Compound & Symmetry & Functional & Result \\
\hline
tetragonal NaGaSe₂ & I4/mcm, No. 140 & r2SCAN+rVV10 & conventional cell volume 361.6 Å³; number of atoms in the cell 16 \\
rhombohedral AgSn₂Sb & R3m, No. 160 & HSE & unit cell volume (hexagonal axes) 322.8 Å³; number of formula units Z 3; volume per atom 26.90 Å³ \\
SmOBr & P4/nmm & r2SCAN+rVV10 & unit cell volume (6 atoms) 122.8 Å³; volume per atom 20.46 Å³ \\
hexagonal WAl & P6̄m2, No. 187 & PET-OMAD-S (machine-learned potential) & unit cell volume (2 atoms) 30.49 Å³ \\
In5P4As & R3m & LDA & cell volume V (hexagonal axes, 30 atoms) 762.9 Å³ \\
cubic Cs₂PoBr₆ & Fm3̄m, No. 225 & r2SCANh & volume of the conventional unit cell (Z = 4) 1385 Å³ \\
tetragonal Sc₂TiPd & P4/mmm, No. 123 & r²SCAN & unit-cell volume 76.97 Å³; number of formula units Z 1; volume per atom 19.24 Å³ \\
monoclinic NaCu(SO₄)F & C2/c, No. 15 & r2SCAN+U+rVV10 & conventional cell volume 362.9 Å³; number of formula units Z 4; volume per atom 11.34 Å³ \\